Simulation summary

We ran PBE+U on CsCuCoF6 (Imma) and found that its unit-cell volume (Z = 4) is 564.1 Å³. We ran r2SCAN+rVV10 on Zn2Sb2S5 (Pc) and found that its unit-cell volume (Z = 4) is 826.9 Å³. When NH4NaLi2Lu2Be2ScF17 (R3) is calculated with r2SCAN, the unit-cell volume (hexagonal axes) is 953.1 Å³, the number of atoms in the cell is 90 and the volume per atom is 10.59 Å³. We ran HSE06 on Y3GeTe2 (C2/m) and found that its unit-cell volume is 335.4 Å³ and its number of atoms in the cell is 12. When ordered Cd0.4Zn0.6O (R3m) is calculated with PBEsol, the unit-cell volume (hexagonal axes, 30 atoms) is 404.1 Å³ and the volume per atom is 13.47 Å³. We ran r2SCAN on thortveitite (scandium disilicate) and found that its unit-cell volume (22 atoms) is 253.0 Å³. We ran r2SCAN on Mo5WPt2 (C2/m) and found that its unit-cell volume is 249.2 Å³ and its number of formula units Z is 2. We ran SCAN+rVV10 on 3R-tantalum diselenide (R3m) and found that its unit-cell volume (hexagonal axes, 9 atoms) is 198.5 Å³ and its volume per atom is 22.05 Å³. When Sr3Ga2As4 (C2/m) is calculated with PBEsol, the unit-cell volume (Z = 2) is 463.6 Å³ and the volume per atom is 25.76 Å³. We ran r2SCAN on UHfN2 (R-3m) and found that its unit-cell volume (hexagonal axes) is 157.0 Å³ and its number of atoms in the cell is 12. We ran MACE-MPA-0+D3(BJ) (machine-learned potential) on LaCuOTe (P4/nmm) and found that its unit-cell volume (Z = 2) is 156.9 Å³ and its volume per atom is 19.61 Å³. We ran r2SCAN on NaSrBr3 (R-3) and found that its unit-cell volume (hexagonal axes) is 1024 Å³ and its number of formula units Z is 6.